Simulation summary

| crystal | space group | system | method | remark | result |
|---|---|---|---|---|---|
| α-KHF2 | I4/mcm | Na on K's site | r2SCAN with HSE06 band edges | - | number of unpaired electrons in the +1 charge state 1; number of unpaired electrons in the 0 charge state 0.00 |
| Ti2MnRh | P4/mmm | - | r2SCAN | - | phonon energy at 50% accumulation of the 77 K electrical resistivity 21 meV |
| Na$_3$MnSb$_2$Se$_6$ | No. 12 | - | r2SCAN | - | selenium 4p band centre (filled states only, Fermi level at zero) -2.48 eV |
| SnPb$_5$Te$_6$ | No. 162 | - | LDA | without LO-TO splitting | top zone-centre optical mode 112 1/cm |
| Tc$_2$FeSn$_3$ | No. 65 | - | r2SCAN | - | calculated E$_{gap}$ 0.00 eV |
| YNi2Si2 | I4/mmm | -2% biaxial strain in the (110) plane | OFR2 | - | density of states within about 0.2 eV of the Fermi energy 0.575 states/eV per atom; energy relative to the unstrained structure 9.136 meV/atom; average in-plane stress (tensile positive) -4.789 GPa |
| Nb$_3$Si$_2$ | No. 127 | - | PET-OMat-S (machine-learned potential) | - | average volume per atom 16.1 Å³ per atom |
| C$_{30}$H$_{37}$NO$_6$ | No. 1 | - | r2SCAN+rVV10 | - | m*$_{DOS}$ (electrons) 12 m_e; conduction-band effective DOS at 300 K 1e+21 cm⁻³; energy of the next conduction band above the lowest one 0.05 eV; m$_h$* (DOS) 23 m_e; hole effective density of states (Nv) at 300 K 2.7e+21 cm⁻³; ΔE(VB1–VB2) 0.84 eV |